{"compound": "BeHgTe2", "space_group": "#122", "system": "carriers: holes", "method": "a thermal average over PBEsol's bands (fitted to HSE06's, with spin-orbit coupling)", "m*_h,cond (HSE06 bands) [m₀]": 0.437}
{"compound": "Al2Te3", "space_group": "#9", "method": "a thermal average over PBEsol's bands (fitted to HSE06's, with spin-orbit coupling)", "m*_h,cond (HSE06 bands) [m₀]": 0.682}